FrK2VO4 [I-42m] by r2SCAN + spin-orbit coupling => valence spin splitting 0.00 meV, conduction spin splitting 0.00 meV
zircon-type ZrSiO4, fluorine replacing oxygen neighboring nitrogen replacing oxygen by PBE0 (remark: F_O–N_O(+5) may not be converged; the host may rearrange around F_O–N_O(+5); the host may rearrange around N_O(+4)) => binding energy (positive if they attract) (F_O(+1) + N_O(+4) → F_O–N_O(+5)) -0.74 eV
L21 Ru2TiSi by r2SCAN => nearest neighbours (Ru–Si) 2.58 Å, nearest neighbours (Ru–Ti) 2.58 Å
Ta2Co3Ir3 [Pmmm] by r2SCAN => states at Fermi level with spin-orbit coupling 0.58 per eV per atom, cohesive energy with spin-orbit coupling 6.43 eV/atom
Ba5Ga [P4/mmm] by r2SCAN => log moment slope with log volume 0.13, hydrostatic bulk modulus 11.7 GPa
Ga6P3SbAs2 [Cm] by PBEsol => formation energy -0.29 eV/atom
monoclinic SrBiO3 by HSE06 + spin-orbit coupling => undoped Seebeck coefficient (600 K) -296 μV/K, undoped Seebeck coefficient (900 K) -204 μV/K
PuCoBC [P4/nmm] by r2SCAN => net magnetic moment 1.03 μB/atom
Sr2ZnBiSb [Cmc21] by r2SCAN+rVV10 => calculated least direct gap slope with log volume -2.31 eV, hydrostatic bulk modulus 35.0 GPa
CaLa4N4 [I4/m] by r2SCAN => magnetisation 0.064 T, spin polarisation at Fermi level -4 %
Cu3PSe4 [I-42m], thulium replacing copper, Wyckoff position 2a at (0, 0, 0), chemical potentials most favourable to the defect by r2SCAN with HSE06 band edges (remark: further charges may be stable) => formation energy with Fermi level at valence band top (charge +2) 1.77 eV, formation energy with Fermi level at valence band top (charge +1) 2.33 eV, formation energy with Fermi level at valence band top (charge 0) 2.79 eV
CaNiF6 [R-3] by G0W0+BSE => energy of the lowest bright exciton 3.046 eV
TiP2O6F2 [P-3] by HSE06 => calculated least direct gap 5.04 eV, calculated band gap with spin-orbit coupling 4.98 eV
InCrO3 [R-3] by r2SCAN+U shifted to the HSE06 gap => onset of direct absorption at 1 per μm 4.15 eV, calculated onset above band gap 0.66 eV, onset of direct absorption at 10 per μm 4.46 eV, direct absorption at 589 nm 0.00 per μm, efficiency of an ideal solar cell 0.5 μm thick by direct absorption 0.0 %
LuMnSn2 [Pbam], double counting: fixed, kelvin: 600 by PBEsol+DMFT at 600 K with a fixed double counting, paramagnetic => paramagnet's gap by DMFT 0.0 eV, paramagnet's largest lasting local moment along one axis by DMFT 3.24 μB, largest instantaneous local moment along one axis by DMFT 3.46 μB
AlAs0.923N0.077 [F-43m], random solid solution by r2SCAN => volume 21.6 Å³/atom